Calculated properties

AuSiP in R3m by DFT-r2SCAN -> elastic stiffness constant C11 135 GPa, elastic stiffness constant C12 28.7 GPa, elastic stiffness constant C13 44.2 GPa, elastic stiffness constant C33 368 GPa, elastic stiffness constant C44 19.2 GPa, elastic stiffness constant C14 3.1 GPa
Sc3PdGa2AlGe2 in Amm2 by DFT-r2SCAN -> elastic stiffness constant C11 187 GPa, elastic stiffness constant C12 68.8 GPa, elastic stiffness constant C13 72.6 GPa, elastic stiffness constant C22 153 GPa, elastic stiffness constant C23 76.2 GPa, elastic stiffness constant C33 171 GPa
CsAsBrF3 in P-1 by DFT-r2SCAN -> elastic stiffness constant C11 16.6 GPa, elastic stiffness constant C12 7.8 GPa, elastic stiffness constant C13 14.6 GPa, elastic stiffness constant C22 23.1 GPa, elastic stiffness constant C23 10.6 GPa, elastic stiffness constant C33 22.8 GPa
FeNiSi4 in R-3m by DFT-r2SCAN -> elastic stiffness constant C11 299 GPa, elastic stiffness constant C12 137 GPa, elastic stiffness constant C13 122 GPa, elastic stiffness constant C33 321 GPa, elastic stiffness constant C44 66.7 GPa, elastic stiffness constant C14 -24.7 GPa